At the DFT-PBEsol level, tetragonal CuCo2Ru2 in I4mm shows a conventional cell volume (Z = 2) of 117.2 Å³.
At the GAM level, orthorhombic ZrHfY2Sb2 in Immm shows a conventional cell volume of 302.6 Å³ and a number of atoms in the cell of 12.
At the MACE-MPA-0+D3(BJ) (machine-learned potential) level, monoclinic ZrCl4 in P2/c shows a conventional cell volume of 284.3 Å³ and a number of atoms in the cell of 10.
According to PBE+D3(BJ), rhombohedral InYSSe2 in R3m has a conventional cell volume (hexagonal axes) of 383.0 Å³ and a number of formula units Z of 3.
According to DFT-PBEsol, orthorhombic In2NaAgTe4 in Amm2 has a conventional cell volume (Z = 2) of 555.6 Å³ and a volume per atom of 34.73 Å³.
At the MACE-MPA-0 (machine-learned potential) level, cubic HgLi6Cl8 in Fm-3m shows a conventional cell volume of 1158 Å³ and a number of atoms in the cell of 60.
At the r2SCAN+rVV10 level, α-SeO2 shows a conventional cell volume (Z = 8) of 347.5 Å³ and a volume per atom of 14.48 Å³.
At the vdW-DF3-opt1 level, rhombohedral W2O3 in R-3c shows a conventional cell volume (hexagonal axes, Z = 6) of 317.0 Å³.
At the DFT-HSE06 level, Ag2Se in I41/amd shows a conventional cell volume of 277.6 Å³ and a number of formula units Z of 4.
According to DFT-r2SCAN, cubic Mg6GeAsN2 in Fm-3m has a conventional cell volume of 602.4 Å³ and a number of formula units Z of 4.
According to DFT-r2SCAN, MnFeCo2 in Fm-3m has a conventional cell volume (Z = 4) of 183.7 Å³.
At the DFT (LDA) level, cubic RuWSi in F-43m shows a conventional cell volume of 189.0 Å³ and a number of formula units Z of 4.
At the DFT-HSE06 level, monoclinic LuCs3Cl6 in P21/c shows a conventional cell volume of 773.8 Å³ and a number of formula units Z of 2.
At the DFT-r2SCAN level, orthorhombic In9Ni4Sm11 in Cmmm shows a conventional cell volume (48 atoms) of 1191 Å³.
According to DFT-r2SCAN, cubic CuMg3Sr in Pm-3m has a conventional cell volume of 128.8 Å³ and a number of atoms in the cell of 5.
At the r2SCAN+SOC level, monoclinic In2SrI4 in C2/m shows a conventional cell volume (14 atoms) of 621.2 Å³.
According to PET-OMAD-S (machine-learned potential), NaIrSe2 in R-3m has a conventional cell volume (hexagonal axes) of 241.8 Å³ and a number of formula units Z of 3.
According to DFT-r2SCAN, melilite-type ZnSr2Ge2OS6 has a conventional cell volume (24 atoms) of 553.4 Å³.
At the r2SCAN+rVV10 level, orthorhombic HgRb2Br4 in Pbam shows a conventional cell volume (Z = 2) of 497.3 Å³ and a volume per atom of 35.52 Å³.
At the DFT-PBE level, rhombohedral ScIn3O6 in R3 shows a conventional cell volume (hexagonal axes, Z = 3) of 394.0 Å³ and a volume per atom of 13.13 Å³.
According to r2SCAN+U, cubic Ni4Ag3SrO12 in Im-3 has a conventional cell volume (40 atoms) of 406.4 Å³.
According to DFT-HSE06, orthorhombic WNb5 in Cmmm has a conventional cell volume of 208.9 Å³ and a number of atoms in the cell of 12.
According to PET-OMAD-S (machine-learned potential), Sc2CS in P3m1 has a conventional cell volume of 78.01 Å³ and a number of formula units Z of 1.
According to DFT-PBEsol, tetragonal Rh2NiTi3 in P4/mmm has a conventional cell volume (Z = 1) of 83.98 Å³.
At the vdW-DF3-opt2 level, GeSeH2 in Cm shows a conventional cell volume (Z = 2) of 169.8 Å³.
According to r2SCAN+rVV10, orthorhombic Sn2AlIn2Mg in Ibam has a conventional cell volume (24 atoms) of 591.7 Å³ and a volume per atom of 24.66 Å³.
At the MACE-MPA-0 (machine-learned potential) level, PtCd2 in Fm-3m shows a conventional cell volume (Z = 4) of 267.6 Å³ and a volume per atom of 22.30 Å³.
According to r2SCAN+rVV10, orthorhombic HAsO2 in Pna21 has a conventional cell volume (Z = 4) of 197.3 Å³.
At the r2SCAN+U level, Sr2Ti2O5 in Cmmm shows a conventional cell volume (18 atoms) of 238.3 Å³ and a volume per atom of 13.24 Å³.
According to DFT-PBE, antiperovskite PbSr3N has a conventional cell volume (5 atoms) of 147.8 Å³.
At the WC level, trigonal AlInCu2O4 in P-3m1 shows a conventional cell volume of 95.44 Å³ and a number of atoms in the cell of 8.
At the r2SCAN+rVV10 level, CoGaSb2 in Pm shows a conventional cell volume of 1814 Å³, a number of formula units Z of 20 and a volume per atom of 22.68 Å³.